crystal	space group	functional	cell volume per atom [Å^3/atom]
HfNbRuZn	I4/mmm	r²SCAN+SOC	16.6